First-principles data

[r2SCAN+rVV10] CuBiLa2Se5 (space group Cmc2_1): spontaneous polarisation = 20.1 μC cm⁻², barrier height for polarisation switching, upper bound = 51.0 meV per atom, upper bound to the double-well depth of the polar distortion = 51.0 meV per atom, upper limit of the intrinsic coercive field = 25.9 MV/cm, nonpolar reference energy per atom above the polar state = 51.0 meV per atom